Calculations on BaSr2Ti3O9 (P-3m1, no. 164) with SevenNet-0 (machine-learned potential) yield a unit cell volume of 188.4 Å³, a number of formula units Z of 1 and a volume per atom of 12.56 Å³. With PBEsol, we obtain for NaAg3HfTe4 (P-43m) a unit cell volume of 279.9 Å³ and a number of formula units Z of 1. Calculations on hafnium monosilicide (Cmcm, no. 63) with r²SCAN yield a unit cell volume (8 atoms) of 134.9 Å³. With PBEsol, we obtain for Co6Pd (P-3m1, no. 164) a cell volume (Z = 2) of 155.0 Å³. Calculations on HfZrMo3Cr (R3m) with HSE06 yield a conventional cell volume (hexagonal axes) of 307.8 Å³ and a number of formula units Z of 3. With r²SCAN, we obtain for VMoSi3Ge (Cm, no. 8) a unit cell volume of 161.1 Å³, a number of atoms in the cell of 12 and a volume per atom of 13.43 Å³. Calculations on ordered CsPbCl1.5Br1.5 (Pmm2, no. 25) with PBEsol yield a volume of the conventional unit cell of 380.9 Å³, a number of atoms in the cell of 10 and a volume per atom of 38.09 Å³. With r²SCAN, we obtain for Ti5Al (P-62m, no. 189) a volume of the unit cell of 101.3 Å³ and a number of atoms in the cell of 6. With r2SCAN+rVV10, we obtain for LaFe4Al8 (I4/mmm, no. 139) (remark: doubtful) a cell volume V (Z = 2) of 392.2 Å³ and a volume per atom of 15.08 Å³. Calculations on NiAg2 (Fmmm, no. 69) with PBE yield a volume of the unit cell (Z = 4) of 186.0 Å³ and a volume per atom of 15.50 Å³. With vdW-DF, we obtain for TiSn2S3Se3 (P3m1, no. 156) a unit cell volume of 234.8 Å³ and a number of atoms in the cell of 9. With PBE, we obtain for bismuth antimonide (P4/mmm, no. 123) a unit cell volume (2 atoms) of 65.62 Å³. With PBEsol, we obtain for Fe6CoSi (P4/mmm, no. 123) a cell volume V (8 atoms) of 86.16 Å³. Calculations on gallium nitride with PBEsol+D3(BJ) yield a cell volume (4 atoms) of 45.39 Å³. Calculations on Ta2VC2 (R-3m, no. 166) with PBEsol yield a unit cell volume (hexagonal axes) of 175.2 Å³ and a number of formula units Z of 3. With PET-OMAD-S (machine-learned potential), we obtain for MgGa2GeN4 (I-42m, no. 121) a unit cell volume (Z = 2) of 185.0 Å³ and a volume per atom of 11.57 Å³. Calculations on theta-Ni2Si (P63/mmc) with r²SCAN yield a volume of the unit cell of 63.92 Å³ and a number of formula units Z of 2. With PBE, we obtain for rhodium germanide (Pnma, no. 62) a unit cell volume (8 atoms) of 123.9 Å³. Calculations on LiHNb2O6 (R3, no. 146) with MACE-MPA-0 (machine-learned potential) yield a unit cell volume (hexagonal axes, Z = 3) of 309.0 Å³. Calculations on MgSbAs (I212121) with optB86b-vdW yield a unit cell volume of 321.9 Å³ and a number of atoms in the cell of 12. Calculations on MgAl2Ge2O8 (Cmce, no. 64) with r²SCAN yield a volume of the conventional unit cell of 514.3 Å³, a number of formula units Z of 4 and a volume per atom of 9.890 Å³. Calculations on vanadium ditelluride (Pa-3, no. 205) with r2SCAN+rVV10 yield a volume of the unit cell of 307.9 Å³ and a number of formula units Z of 4. Calculations on PtPd2 (I4/mmm, no. 139) with EAM (force field) yield a cell volume V (Z = 2) of 88.10 Å³ and a volume per atom of 14.68 Å³. With r2SCAN+D4, we obtain for In6P3AsSb2 (P3m1, no. 156) a unit cell volume of 346.9 Å³, a number of atoms in the cell of 12 and a volume per atom of 28.91 Å³.